DFT results

Q: What does r²SCAN give for tetragonal YMg₃Cu in I4mm, #107?
A: The reflectivity at 450 nm is 64 %, the reflectivity at 550 nm is 57 %, the reflectivity at 633 nm is 59 % and the reflectivity at 650 nm is 59 %.

Q: What does r²SCAN give for tetragonal Ca₂PtAu₃Sn₄ in P4̄m2, #115?
A: The reflectivity at 450 nm is 46 %, the reflectivity at 550 nm is 50 %, the reflectivity at 633 nm is 54 % and the reflectivity at 650 nm is 56 %.

Task: estimate the r²SCAN result for orthorhombic WMo₂ in Cmcm, #63.
Answer: reflectivity at 450 nm 59 %, reflectivity at 550 nm 57 %, reflectivity at 633 nm 58 % and reflectivity at 650 nm 58 %

Q: What does r²SCAN give for orthorhombic Sr₃Rh₃Sn in Cmcm, #63?
A: The reflectivity at 450 nm is 45 %, the reflectivity at 550 nm is 53 %, the reflectivity at 633 nm is 54 % and the reflectivity at 650 nm is 53 %.

Task: estimate the r²SCAN result for rhombohedral Ba₃Pd₇Pt₂ in R3̄m, #166.
Answer: reflectivity at 450 nm 51 %, reflectivity at 550 nm 55 %, reflectivity at 633 nm 51 % and reflectivity at 650 nm 51 %

Task: estimate the r²SCAN result for tetragonal Y₂Sc₄Si₃O₂ in I4/mmm, #139.
Answer: reflectivity at 450 nm 41 %, reflectivity at 550 nm 41 %, reflectivity at 633 nm 42 % and reflectivity at 650 nm 42 %

Q: What does r²SCAN give for monoclinic Ag₅As in Cm, #8?
A: The reflectivity at 450 nm is 64 %, the reflectivity at 550 nm is 70 %, the reflectivity at 633 nm is 70 % and the reflectivity at 650 nm is 69 %.

Task: estimate the r²SCAN result for cubic ScZrCoZn in F4̄3m, #216.
Answer: reflectivity at 450 nm 40 %, reflectivity at 550 nm 46 %, reflectivity at 633 nm 54 % and reflectivity at 650 nm 55 %

Task: estimate the r²SCAN result for Mg8Pt2Si in Immm.
Answer: reflectivity at 450 nm 60 %, reflectivity at 550 nm 56 %, reflectivity at 633 nm 57 % and reflectivity at 650 nm 58 %

Task: estimate the r²SCAN result for TaPtSi in Pnma.
Answer: reflectivity at 450 nm 47 %, reflectivity at 550 nm 46 %, reflectivity at 633 nm 50 % and reflectivity at 650 nm 51 %

Q: What does r²SCAN give for Mg2PtSn2 in C2/m?
A: The reflectivity at 450 nm is 54 %, the reflectivity at 550 nm is 52 %, the reflectivity at 633 nm is 52 % and the reflectivity at 650 nm is 53 %.

Task: estimate the r²SCAN result for SrY2Ir9 in R-3m.
Answer: reflectivity at 450 nm 60 %, reflectivity at 550 nm 64 %, reflectivity at 633 nm 67 % and reflectivity at 650 nm 67 %

Q: What does r²SCAN give for orthorhombic Cu₄AuGa in Pmmn, #59?
A: The reflectivity at 450 nm is 53 %, the reflectivity at 550 nm is 61 %, the reflectivity at 633 nm is 80 % and the reflectivity at 650 nm is 83 %.

Q: What does r²SCAN give for tetragonal LaPd₂Au₄ in I4/mmm, #139?
A: The reflectivity at 450 nm is 47 %, the reflectivity at 550 nm is 50 %, the reflectivity at 633 nm is 56 % and the reflectivity at 650 nm is 58 %.

Q: What does r²SCAN give for hexagonal W₂Rh₃Ir₃ in P6̄m2, #187?
A: The reflectivity at 450 nm is 63 %, the reflectivity at 550 nm is 62 %, the reflectivity at 633 nm is 59 % and the reflectivity at 650 nm is 58 %.

Q: What does r²SCAN give for rhombohedral Y₈CP₃S₃ in R3̄m, #166?
A: The reflectivity at 450 nm is 25 %, the reflectivity at 550 nm is 23 %, the reflectivity at 633 nm is 15 % and the reflectivity at 650 nm is 15 %.